[r2SCAN+rVV10] C₁₉H₁₄N₄OS (space group #2): unit-cell volume = 768.3 Å³, number of formula units Z = 2
[MACE-MPA-0+D3(BJ) (machine-learned potential)] TiHfAs₂Br₂ (space group #6): conventional cell volume = 148.1 Å³, number of formula units Z = 1